Simulation summary

In4SnBr6 (P4/mnc) | r2SCAN+rVV10 | cell volume (Z = 2): 692.6 Å³
elpasolite Cs2NaLaCl6 (Fm-3m) | DFT (r2SCAN) | cell volume V: 1325 Å³ | number of formula units Z: 4
Pb3GeO4 (Cm) | rev-vdW-DF2 | cell volume: 308.4 Å³ | number of formula units Z: 2
Nb16CuPt (Cmmm) | DFT (r2SCAN) | volume of the unit cell (36 atoms): 629.8 Å³
AgPtAsS2 (Cmc2_1) | DFT (r2SCAN) | volume of the conventional unit cell (20 atoms): 387.8 Å³
Ta2WMo2 (I4mm) | DFT-PBE | unit-cell volume: 166.0 Å³ | number of atoms in the cell: 10
PbMgTa2O6 (R3) | DFT-PBEsol | unit-cell volume (hexagonal axes, Z = 3): 368.7 Å³
In5GaPSb2As3 (Cm) | DFT-PBE | cell volume V: 723.7 Å³ | number of formula units Z: 2